Fe2TcI8 in C2/m, 57Fe Mössbauer spectrum
functional: r2SCAN+rVV10
δIS (Fe, rel. to α-Fe): 0.65 mm/s
QS(Fe): 2.44 mm/s
electric field gradient (EFG) Vzz at iron nuclei: 12.8 ×10²¹ V/m²
(Vxx − Vyy)/Vzz at the Fe site: 0.96
μ_spin in the Fe atomic sphere: 3.40 Bohr magnetons

PaSc2Fe2 in Immm, 57Fe Mössbauer spectrum
functional: DFT-r2SCAN
δIS (Fe, rel. to α-Fe): -0.36 mm/s
QS(Fe): 0.55 mm/s
electric field gradient (EFG) Vzz at iron nuclei: 3.17 ×10²¹ V/m²
(Vxx − Vyy)/Vzz at the Fe site: 0.49